First-principles data

According to r2SCAN+U, CoBPO4(OH)2 [P3121] has a convex hull distance ΔE_hull of 0.0 meV atom⁻¹ and a ρ_calc of 3.23 g/cm^3.
According to r2SCAN+rVV10, C5H10N2S5 [P-1] has a convex hull distance ΔE_hull of 148 meV atom⁻¹, an E_coh of 4.03 eV/atom and a ρ_calc of 1.66 g/cm^3.